Q: What does r²SCAN+rVV10 give for KLiGeCl4 in P21/m?
A: The hole mass (along a) is 0.89 m_e, the hole mass (along b) is 4.2 m_e and the hole mass (normal to the ab plane) is 6.6 m_e.

Task: estimate the DFT (r2SCAN) result for Li4Sr3Sn2N6 in C2/m.
Answer: hole mass (at 6° from [101]) 0.54 m_e, hole mass (at 9° from [10−1]) 5.4 m_e and hole mass (along b) 11 m_e

Q: What does DFT (r2SCAN) give for RbNpTiO5 in C2/c?
A: The hole mass (at 12° from the normal to the bc plane) is 3.1 m_e, the hole mass (along b) is 8.6 m_e and the hole mass (at 12° from c) is 12 m_e.

Q: What does r²SCAN+rVV10 give for C32H34B2N4O4 in P-1?
A: The hole mass (at 3° from c) is 3.4 m_e and the hole mass (at 16° from a) is 14 m_e.

Task: estimate the DFT (r2SCAN) result for Rb2MoO2F4 in Cmc21.
Answer: hole mass (along a) 4.7 m_e and hole mass (along c) 34 m_e

Task: estimate the DFT (r2SCAN) result for LaSc3S6 in P21/m.
Answer: hole mass (at 5° from [10−1]) 0.32 m_e, hole mass (along b) 0.92 m_e and hole mass (at 6° from [101]) 1.4 m_e

Q: What does DFT (r2SCAN) give for K2CuPdF6 in I4/mmm?
A: The hole mass (in the ab plane) is 0.94 m_e and the hole mass (along c) is 3.2 m_e.

Task: estimate the DFT (r2SCAN) result for CaCuGeO4·H2O in P21/c.
Answer: hole mass (at 7° from a) 22 m_e

Task: estimate the r²SCAN+rVV10 result for Rb2N2Te in C2/c.
Answer: hole mass (at 6° from [101]) 2.4 m_e, hole mass (at 6° from [10−1]) 2.5 m_e and hole mass (along b) 2.6 m_e

Task: estimate the DFT (r2SCAN) result for RbTlMgF6 in Imma.
Answer: hole mass (along a) 1.7 m_e and hole mass (along b) 8.0 m_e

Q: What does r²SCAN+rVV10 give for Ag3CuS2 in R-3m?
A: The hole mass (in the ab plane) is 1.6 m_e and the hole mass (along c) is 0.37 m_e.

Q: What does r²SCAN+rVV10 give for lithium tartrate (C4H4Li2O6) in Cc?
A: The hole mass (at 12° from the normal to the bc plane) is 6.9 m_e, the hole mass (along b) is 24 m_e and the hole mass (at 12° from c) is 27 m_e.

Task: estimate the r²SCAN+rVV10 result for Nb2Se9 in P-1.
Answer: hole mass (at 40° from the normal to the ab plane) 2.1 m_e, hole mass (at 41° from a) 6.1 m_e and hole mass (at 48° from b) 7.4 m_e

Q: What does DFT (r2SCAN) give for CsRbAuH3 in P63/mmc?
A: The hole mass (in the ab plane) is 1.1 m_e and the hole mass (along c) is 1.3 m_e.

Q: What does r²SCAN+rVV10 give for NaCa2PuTe4 in P2/m?
A: The hole mass (along b) is 0.29 m_e, the hole mass (at 7° from a) is 0.70 m_e and the hole mass (at 7° from the normal to the ab plane) is 1.2 m_e.

Task: estimate the DFT (r2SCAN) result for CaSiF6 in R-3.
Answer: hole mass (along c) 35 m_e